DFT results

1. Sc2CrMo2O12 [Fmm2]: r²SCAN+rVV10 net magnetic moment 0.00 μB/formula unit
2. AuCs2Zn [#160]: rev-vdW-DF2 magnetic moment 0.00 μB/formula unit
3. TiN (titanium(III) nitride) [#187]: DFT-PBEsol total magnetic moment 0.4 μB/formula unit
4. HfZrSe4 [P2/m]: r²SCAN+rVV10 net magnetic moment 0.00 μB per formula unit
5. BSc4 [#164]: DFT-r2SCAN (remark: the magnetic order is undecided) total magnetic moment 1.99 μB per formula unit
6. Co2Y5 [#15]: DFT-PBE net magnetic moment 0.00 μB/formula unit
7. F5KMnRb [#47]: DFT-r2SCAN (remark: another spin order may be lower) total magnetic moment 4.0 μB/formula unit
8. S6Sc5Tl [#164]: DFT-r2SCAN total spin moment 0.00 μB/formula unit
9. ScTi2Al3 [Cmmm]: DFT-PBEsol net magnetic moment per formula unit 0.00 μB
10. KMn2O4 [#12]: DFT-PBE total magnetic moment per formula unit 0.31 μB
11. SrCaFeBiO6 [F-43m]: DFT-PBEsol (remark: another spin order may be lower) total spin moment per formula unit 2.88 μB
12. Mg3V2O8 (magnesium orthovanadate) [#64]: r²SCAN+U net moment per formula unit 0.00 μB
13. Be2GeN4Si [#7]: DFT-r2SCAN net magnetic moment per formula unit 0.00 μB
14. CoCuNi2 [#166]: r²SCAN+rVV10 net moment 3.19 μB/formula unit
15. Co3Cu3S8 [#166]: DFT-r2SCAN net magnetic moment 0.00 μB per formula unit
16. Ca2NdO6Ta [#4]: DFT-r2SCAN (remark: 4f moments left out) magnetic moment per formula unit 0.00 μB